Calculated properties

Crystal; Space group; System; Functional; Remark; Result; measured
Rb3CrH6; Fm-3m; -; LDA; -; K_0 29 GPa; -
Pnma Co2Si(101) on R-3m Bi2Te3(0001); -; -; r²SCAN+rVV10; -; shortest distance across the interface 2.42 Å; -
CaZn2AlSi; I-4m2; -; r²SCAN; -; maximum ρλ over the transport axes 127 ×10⁻¹⁶ Ω m²; -
ZnMn2GaO6; P1; T = 600 K; r²SCAN+U; -; "lattice heat conductivity 4.3 W/(m K); monoisotopic lattice thermal conductivity 4.3 W/(m K); lattice thermal conductivity at a grain size of 100 nm 3.3 W/(m K); lattice thermal diffusivity (D_lat) 1.1 mm²/s; ρc_v 3.89 MJ/(m³ K); specific-heat-weighted anharmonic phonon linewidth in percent of frequency 4.1"; -
La8Ir24ZnGa15; Cmm2; (021) surface plane; r²SCAN; -; γ_surf 1.8 J/m2; -
Ba2CaB2Se4S2; P-1; -; HSE06; -; mean nearest-neighbour distance of Se 1.951 Å; -
Sc2HfB6; P6/mmm; -; r²SCAN; -; "⟨V_Bader⟩(Sc) 9.2 Å^3; ⟨V_Bader⟩(Hf) 12.0 Å^3; ⟨V_Bader⟩(B) 9.9 Å^3"; -
MgCrAu6; P4/mmm; -; r²SCAN; -; "saturation magnetization 0.38 T; degree of spin polarisation at the Fermi energy 0.0 %"; -
VOF3; Cm; -; r²SCAN+rVV10 shifted to the HSE06 gap; -; "refractive index for 589 nm light polarised at an angle of 10° to the a-axis 1.80; n_b(589 nm) 1.89; n (λ = 589 nm, E at 35° to c) 1.99"; -
GaN (100) [F-43m]/Rb2CaH4 (001) [I4/mmm] junction; -; -; r²SCAN+rVV10; -; "work of separation 1.79 J/m2; shortest distance across the interface 1.69 Å; interface dipole 3.22 eV"; -
ordered HfPtCuIn0.5Al0.5; P-4m2; -; r²SCAN; -; "elastic shear modulus 40 GPa; modulus of elasticity in tension 112 GPa"; -
LiCaN; Pnma; without spin polarization; r²SCAN; -; V/N 14 Å³/atom; -
K2Cu(C2O4)2·4H2O; P21/c; -; HSE06; -; maximum magnitude of the atomic-sphere moment μ(Cu) 0.75 μ_B; -
CaIn15Sn4; P4/mmm; -; r²SCAN; -; "elastic constant C11 43.1 GPa; elastic constant C12 40.1 GPa; elastic constant C13 39.3 GPa; elastic constant C33 40.9 GPa; elastic constant C44 7.3 GPa; elastic constant C66 6.7 GPa"; -
Pb3SnO; Pm-3m; -; LDA; -; lowest Γ-point phonon frequency excluding acoustic modes (imaginary reported as negative) 34.50 cm-1; -
Sc2GaAl3; Fmmm; -; r²SCAN; -; "plasma frequency 4.27 eV; rms electron group velocity at E_F 6.09 ×10⁵ m/s; λ × ρ_0 17.5 ×10⁻¹⁶ Ω m²; lowest free-carrier plasma energy 3.68 eV; largest principal plasma frequency 5.23 eV; ρλ along the most favorable axis 12.0 ×10⁻¹⁶ Ω m²"; -
CuTi2O5; C2/c; -; r²SCAN+U; -; formation energy from the elements -2.6 eV per atom; -
BiCuF6; C2/m; -; r²SCAN+rVV10; -; "E_above_hull 80 meV per atom; cohesion energy 3.60 eV per atom; crystal density 6.54 g/cc; SOC-corrected formation energy -2.028 eV per atom"; -
RuI3; P-31m; sheet, 2 layers; r²SCAN+D3(BJ); -; cleaving energy 0.2 J/m2; -
ordered Zn0.2Cd0.8S0.6Te0.4; P1; -; r²SCAN; -; V/N 28 Å³/atom; -
amorphous Ti0.36Ge0.31Hf0.26La0.07Ox; -; -; r²SCAN+rVV10; a learned potential made the glass; "specific heat capacity in the harmonic approximation at 100 K 0.171 J/(g K); specific heat capacity in the harmonic approximation at 150 K 0.260 J/(g K); specific heat capacity in the harmonic approximation at 200 K 0.330 J/(g K); specific heat capacity in the harmonic approximation at 250 K 0.384 J/(g K); specific heat capacity in the harmonic approximation at 300 K 0.424 J/(g K); specific heat capacity in the harmonic approximation at 400 K 0.477 J/(g K)"; -
WO2Cl2; Pmc21; -; r²SCAN+rVV10 and r²SCAN; -; "centre of the most intense infrared absorption band 780 cm-1; highest infrared intensity among the vibrational modes 2015 km/mol; sum of IR intensities 5284 km/mol; maximum polar LO phonon wavenumber 1002 cm-1"; -
ordered Zr0.75Ti1.25N; Imm2; -; PET-OMat-S (machine-learned potential); -; formation energy from the elements -1.3 eV per atom; -
Sr2AgPuO6; C2/m; -; r²SCAN+U; -; formation energy from the elements -2.5 eV per atom; -
PrScO3; Pnma; -; B3LYP; 4f levels left out; calculated smallest direct band-gap energy E_g,dir 6.30 eV; band gap 4.74 eV
zinc-blende GaAs; F-43m; N on As's site next to S on As's site; HSE06; the host may rearrange around N_As–S_As(-1); "charge-state transition level (+/-) referenced to the VBM 1.30 eV; charge-state transition level (+/-) under the CBM 0.05 eV"; -
NaGeSbO5; C2/c; -; HSE06; -; calculated smallest direct band-gap energy E_g,dir 4.23 eV; -
BaZnAsF; P4/nmm; -; HSE06; -; "calculated smallest direct band-gap energy E_g,dir 1.01 eV; calculated energy gap including spin-orbit interaction 0.90 eV"; -
Al3BC; P63/mmc; -; r²SCAN + SOC; The undoped crystal's own electrons and holes change the coefficient by 10 μV/K or more up to 10¹⁸ per cm³ at 600 K and up to 10¹⁹ at 900 K, and the second set's often at heavier doping and lower temperature too. Those values hang on the gap, and on giving electrons and holes the same relaxation time. r2SCAN usually makes a gap too narrow. HSE06 gives these bands a gap of 0.99 eV; "thermoelectric power of the undoped crystal at 600 K -222 μV K⁻¹; thermoelectric power of the undoped crystal at 900 K -155 μV K⁻¹"; -
MgYAu2; P4/mmm; -; PET-OMat-S (machine-learned potential); -; K_0 72 GPa; -
MnUO4; Imma; -; r²SCAN+U; -; "onset of opposite-spin states below the top of the valence band 1.47 eV; opposite-spin conduction band edge above the CBM 0.11 eV"; -
Li4NiCuGa2; P-4m2; -; r²SCAN; -; "imaginary part of the interband dielectric function at 0.5 eV 64; imaginary part of the interband dielectric function at 0.75 eV 39; imaginary part of the interband dielectric function at 1 eV 17; imaginary part of the interband dielectric function at 1.25 eV 9.2; imaginary part of the interband dielectric function at 1.5 eV 7.7; imaginary part of the interband dielectric function at 2 eV 8.9"; -